DFT results

HSE06+SOC predicts that hole-type charge carriers in Na$_{4}$Ti$_{5}$O$_{12}$ (C2/m, #12) has a thermopower at 600 K for a doping level of 1e+18 cm⁻³ of 781 μV/K, a thermopower at 600 K for a doping level of 1e+19 cm⁻³ of 583 μV/K, a thermopower at 600 K for a doping level of 1e+20 cm⁻³ of 385 μV/K and a thermopower at 600 K for a doping level of 1e+21 cm⁻³ of 192 μV/K.
vdW-DF predicts that the (100) surface of La6AgIn5 (Cmmm) (8.2 Å film) has an electron work function of 2.79 eV.